First-principles data

TaNiIr$_2$ (Cmcm) | DFT-r2SCAN | unit-cell volume 224.3 Å³ | number of formula units Z 4
RbMgF$_3$ (P6$_3$/mmc) | DFT-r2SCAN | cell volume 285.6 Å³ | number of atoms in the cell 20
Sn$_5$STe$_4$ (I4/mmm) | PET-OMAD-S (machine-learned potential) | cell volume V (20 atoms) 591.0 Å³
PdSe2 (P21/c) | optB88-vdW | volume of the unit cell 134.5 Å³ | number of formula units Z 2 | volume per atom 22.42 Å³
CuHfN$_2$ (P3m1) | r2SCAN+rVV10 | volume of the unit cell (Z = 1) 46.45 Å³
Ca$_2$Al$_5$F$_{19}$ (P$\bar{1}$) | DFT-r2SCAN | cell volume V 1187 Å³ | number of formula units Z 4
Sc$_3$NiO$_6$ (Cmc2$_1$) | PBE+U | unit cell volume 450.4 Å³ | number of formula units Z 4 | volume per atom 11.26 Å³
YPd2Al (P63/mmc) | r2SCAN+D3(BJ) | cell volume 147.1 Å³ | number of atoms in the cell 8
BiAs2SbSe2Te4 (Pm) | r2SCAN+D3(BJ) | unit cell volume 584.7 Å³ | number of atoms in the cell 20
SiP (P-62c) | r2SCAN+rVV10 | unit-cell volume (Z = 28) 1193 Å³
SrAu$_3$Ga$_2$ (P6/mmm) | MS1 | volume of the unit cell 121.3 Å³ | number of atoms in the cell 6
Cr3Sn (Pm-3n) | r2SCAN+rVV10 | volume of the conventional unit cell 106.7 Å³ | number of formula units Z 2
TaOsZnAl (F$\bar{4}$3m) | DFT-HSE06 | unit cell volume 238.1 Å³ | number of atoms in the cell 16
RuPt$_4$NiSi$_4$ (Amm2) | HSE12s | conventional cell volume 279.6 Å³ | number of formula units Z 2 | volume per atom 13.98 Å³
GaAl4BAs6 (Cm) | PET-MAD-S 1.6 (machine-learned potential) | unit cell volume (24 atoms) 510.5 Å³
BaCaPBr (R-3m) | LAK | unit cell volume (hexagonal axes, 24 atoms) 829.4 Å³ | volume per atom 34.56 Å³
GaAlN$_2$ (P$\bar{6}$m2) | rSCAN | unit cell volume 42.13 Å³ | number of formula units Z 1
Mg$_2$Zn$_3$S$_3$O$_2$ (P1) | AM05 | unit cell volume 164.6 Å³ | number of formula units Z 1 | volume per atom 16.46 Å³
Re$_3$MoO$_{12}$ (P4/mmm) | PET-OMAD-S (machine-learned potential) | unit cell volume 212.4 Å³ | number of formula units Z 1
collapsed tetragonal LaFe$_2$As$_2$ (I4/mmm) | MACE-MPA-0 (machine-learned potential) | unit-cell volume (Z = 2) 174.4 Å³
Cu$_{23}$VO$_{24}$ (P$\bar{1}$) | r2SCAN+U | cell volume V 520.3 Å³ | number of atoms in the cell 48
InGa$_2$As$_3$ (Cm) | DFT-r2SCAN | unit cell volume 295.7 Å³ | number of atoms in the cell 12
YAuAl$_2$ (Cmcm) | DFT-PBEsol | volume of the conventional unit cell (Z = 4) 303.5 Å³
Cs$_2$K$_2$Mg$_4$SbP$_3$ (I4mm) | r2SCANh | conventional cell volume 705.6 Å³ | number of atoms in the cell 24
Ge$_3$Sn$_2$SiN$_8$ (C2) | DFT-PBEsol | unit cell volume (28 atoms) 338.7 Å³
BaTa$_3$Zn$_5$ (P$\bar{6}$m2) | DFT-r2SCAN | unit cell volume 1457 Å³ | number of atoms in the cell 72
Ni$_5$SnSb (P4/mmm) | DFT-r2SCAN | volume of the conventional unit cell 97.36 Å³ | number of atoms in the cell 7
In2SbBi (P-4m2) | PET-OMAD-S (machine-learned potential) | cell volume V (4 atoms) 144.9 Å³ | volume per atom 36.22 Å³
In$_3$Bi$_2$ (P$\bar{3}$m1) | SOGGA11 | unit cell volume 160.9 Å³ | number of formula units Z 1
Cu$_3$GaN (Pm$\bar{3}$m) | PET-OMAD-S (machine-learned potential) | conventional cell volume 60.14 Å³ | number of formula units Z 1
Y$_2$PBr$_2$ (P$\bar{3}$m1) | r2SCAN+rVV10 | volume of the unit cell 134.9 Å³ | number of formula units Z 1
EuAgSeF (P4/nmm) | DFT-r2SCAN | unit cell volume (Z = 2) 157.7 Å³